Calculations on CaSn2Pb intermetallic [No. 123] with PET-OMat-S (machine-learned potential) yield a unit cell volume (Z = 1) of 113.1 Å³.
With MACE-MPA-0 (machine-learned potential), we obtain for Pd6BiAs (palladium bismuth arsenide) [No. 12] (remark: doubtful: this method may have relaxed the cell to another structure than the given one) a unit cell volume (16 atoms) of 269.9 Å³.
With PET-OMat-S (machine-learned potential), we obtain for V2CN [No. 166] a unit cell volume (hexagonal axes, Z = 3) of 107.0 Å³.
Calculations on AsP [P-3m1] with rVV10 yield a unit cell volume of 95.21 Å³, a number of atoms in the cell of 4 and a volume per atom of 23.80 Å³.
With DFT-PBEsol, we obtain for MgCdTe2 (magnesium cadmium telluride) [No. 115] a unit cell volume of 135.2 Å³, a number of formula units Z of 1 and a volume per atom of 33.79 Å³.
With DFT-PBEsol, we obtain for GaScB2N4 [No. 111] a unit cell volume (8 atoms) of 71.27 Å³ and a volume per atom of 8.909 Å³.
Calculations on H4SnNCl3 [R3] with HSE06+D3 yield a unit cell volume (hexagonal axes, 27 atoms) of 543.9 Å³ and a volume per atom of 20.14 Å³.
Calculations on AgLiClBr [No. 123] with DFT-PBE yield a unit cell volume (4 atoms) of 87.73 Å³ and a volume per atom of 21.93 Å³.
With DFT-r2SCAN, we obtain for KMgVO4 (potassium magnesium vanadate) [No. 82] a unit cell volume of 242.6 Å³ and a number of formula units Z of 2.
With MACE-MPA-0 (machine-learned potential), we obtain for Sr2HfZrO6 (strontium hafnium zirconium oxide) [No. 83] a unit cell volume of 142.0 Å³, a number of formula units Z of 1 and a volume per atom of 14.20 Å³.
Calculations on BaSrGe (barium strontium germanide) [No. 216] with DFT (LDA) yield a unit cell volume of 450.9 Å³, a number of atoms in the cell of 12 and a volume per atom of 37.57 Å³.
With DFT-r2SCAN, we obtain for LiNi2H3 (lithium nickel hydride) [No. 164] a unit cell volume (Z = 1) of 39.24 Å³.
Calculations on Fe4ZnCaLi4O10 [No. 1] with DFT-r2SCAN yield a unit cell volume of 231.8 Å³, a number of atoms in the cell of 20 and a volume per atom of 11.59 Å³.
With revPBE+D3(BJ), we obtain for SrSbSe2F [No. 129] a unit cell volume of 236.4 Å³ and a number of atoms in the cell of 10.
Calculations on Zn2GeSiN4 [No. 121] with PET-OMat-S (machine-learned potential) yield a unit cell volume (16 atoms) of 176.8 Å³.
Calculations on NaLaO2 (sodium lanthanum oxide) [No. 166] with DFT (LDA) yield a unit cell volume (hexagonal axes, Z = 3) of 183.9 Å³ and a volume per atom of 15.32 Å³.